First-principles data

Sc3In3ZrSe8 (R-3m), zirconium antisite on the scandium site (ZrSc), growth conditions most conducive to defect formation
functional: r²SCAN+rVV10 with HSE06 band edges
formation energy (EF = Eg/2): 0.25 eV

Y4GeO8 (Pnma), germanium antisite on the yttrium site (GeY), Wyckoff position 8d at (0.1, 0.01, 0.53), chemical potential limit that minimizes the defect formation energy
functional: r²SCAN with HSE06 band edges
formation energy (EF = Eg/2): 1.27 eV

V2O5 (C2/m), lithium interstitial defect (Li_i), reservoirs: phases into which the host would decompose
functional: r²SCAN+rVV10 with HSE06 band edges
remark: further charges may be stable
formation energy (EF = Eg/2): -0.32 eV

NaYRuH6 (F-43m), H vacancy, in the growth that favours it most
functional: r²SCAN with HSE06 band edges
formation energy (EF = Eg/2): 0.83 eV

Li5AlO4 (Pbca), interstitial H, in the growth that favours it most
functional: r²SCAN with HSE06 band edges
formation energy (EF = Eg/2): 1.46 eV

orthorhombic perovskite BiInO3 (Pna2_1), substitutional fluorine impurity at the oxygen site (FO), Wyckoff 4a (0.17, 0.16, 0.23), at the chemical potential limit that most favors the defect
functional: r²SCAN with HSE06 band edges
formation energy (EF = Eg/2): 0.33 eV

SrAgScTe3 (Pnma), tellurium vacancy defect (VTe), 4c site at fractional coordinates (0.4, 0.25, 0.06), growth optimized for forming this defect
functional: r²SCAN+rVV10 with HSE06 band edges
remark: further charges may be stable
formation energy (EF = Eg/2): 2.92 eV

MgBe2S3 (Cc), beryllium antisite on the magnesium site (BeMg), growth conditions most conducive to defect formation
functional: r²SCAN with HSE06 band edges
formation energy (EF = Eg/2): 0.01 eV

Ga4SnO7 (Pmn2_1), gallium antisite on the tin site (GaSn), growth conditions most conducive to defect formation
functional: r²SCAN with HSE06 band edges
formation energy (EF = Eg/2): 1.62 eV

Bi3GaS6 (Cmc2_1), substitutional tin impurity at the bismuth site (SnBi), 8b (0.19 0.4 0.07), allowed μi giving the lowest defect E_form
functional: r²SCAN+rVV10 with HSE06 band edges
formation energy (EF = Eg/2): 0.61 eV

sinoite (Si2ON2), substitutional hydrogen impurity at the oxygen site (HO), growth conditions most conducive to defect formation
functional: r²SCAN with HSE06 band edges
remark: further charges may be stable
formation energy (EF = Eg/2): 2.57 eV

Ca3Ge4 (P6_3/m), substitutional boron impurity at the germanium site (BGe), Wyckoff position 2d (2/3, 1/3, 0.25), most favorable growth conditions for the defect
functional: r²SCAN with HSE06 band edges
formation energy (EF = Eg/2): 1.35 eV

ScInSe2 (R3m), Pr on In's site, in the growth that favours it most
functional: r²SCAN+rVV10 with HSE06 band edges
remark: further charges may be stable
formation energy (EF = Eg/2): 1.28 eV

Si5O(PO4)6 (R-3), interstitial H, in the growth that favours it most
functional: r²SCAN with HSE06 band edges
formation energy (EF = Eg/2): 1.98 eV

SrB2S4 (P21/c), interstitial Sr, in the growth that favours it most
functional: r²SCAN with HSE06 band edges
remark: further charges may be stable
formation energy (EF = Eg/2): 5.34 eV

LaCuTeS (P2_1/c), substitutional fluorine impurity at the sulfur site (FS), growth conditions most conducive to defect formation
functional: r²SCAN with HSE06 band edges
formation energy (EF = Eg/2): 1.46 eV

K2GeSe3 (P-1), N on Se's site, site 2i at 0.28 0.96 0.47, in the growth that favours it most
functional: r²SCAN+rVV10 with HSE06 band edges
formation energy (EF = Eg/2): 2.74 eV

clinopyroxene MgGeO3 (C2/c), interstitial O, in the growth that favours it most
functional: r²SCAN with HSE06 band edges
remark: further charges may be stable
formation energy (EF = Eg/2): 3.65 eV

chalcopyrite AgAlS2 (I-42d), substitutional silicon impurity at the aluminum site (SiAl), growth conditions most conducive to defect formation
functional: r²SCAN with HSE06 band edges
formation energy (EF = Eg/2): 0.58 eV

spinel ZnSc2S4, zinc antisite on the sulfur site (ZnS), growth conditions most conducive to defect formation
functional: r²SCAN with HSE06 band edges
formation energy (EF = Eg/2): 0.80 eV

Ga4AlSb5 (R3m), substitutional silicon impurity at the aluminum site (SiAl), growth conditions most conducive to defect formation
functional: r²SCAN+rVV10 with HSE06 band edges
formation energy (EF = Eg/2): 0.76 eV

PtO2 (P63mc), C on O's site, site 2b at 1/3 2/3 0.39, in equilibrium with the phases into which the crystal would decompose
functional: r²SCAN+rVV10 with HSE06 band edges
remark: further charges may be stable
formation energy (EF = Eg/2): 5.83 eV

HgCdTe2 (Pmn2_1), cadmium antisite on the mercury site (CdHg), growth conditions most conducive to defect formation
functional: r²SCAN+rVV10 with HSE06 band edges
formation energy (EF = Eg/2): -0.01 eV

BaTeO3 (P2_1/m), native oxygen interstitial (O_i), growth conditions most conducive to defect formation
functional: r²SCAN with HSE06 band edges
remark: further charges may be stable
formation energy (EF = Eg/2): 1.63 eV